Simulation summary

* Cd1 Er2 S4 (space group Fd-3m, cubic): r2SCAN vib. entropy (50 K) 30.8 J/(mol K), vib. entropy (100 K) 83.3 J/(mol K), vib. entropy (200 K) 172.2 J/(mol K), vib. entropy (298 K) 234.5 J/(mol K), vib. entropy (600 K) 352.1 J/(mol K), vib. entropy (1000 K) 440.3 J/(mol K)
* Cu3 S3 Y1 (space group R-3, rhombohedral): r2SCAN vib. entropy (50 K) 28.0 J/(mol K), vib. entropy (100 K) 84.0 J/(mol K), vib. entropy (200 K) 174.3 J/(mol K), vib. entropy (298 K) 237.3 J/(mol K), vib. entropy (600 K) 354.2 J/(mol K), vib. entropy (1000 K) 442.4 J/(mol K)
* O9 Sb2 Si3 (space group P63/m, hexagonal): r2SCAN+rVV10 vib. entropy (50 K) 21 J/(mol K), vib. entropy (100 K) 69 J/(mol K), vib. entropy (200 K) 164 J/(mol K), vib. entropy (298 K) 246 J/(mol K), vib. entropy (600 K) 435 J/(mol K), vib. entropy (1000 K) 599 J/(mol K)
* Sc3GeN (space group P4/mbm): r2SCAN vib. entropy (50 K) 9.0 J/(mol K), vib. entropy (100 K) 35.5 J/(mol K), vib. entropy (200 K) 88.5 J/(mol K), vib. entropy (298 K) 129.0 J/(mol K), vib. entropy (600 K) 210.0 J/(mol K), vib. entropy (1000 K) 272.0 J/(mol K)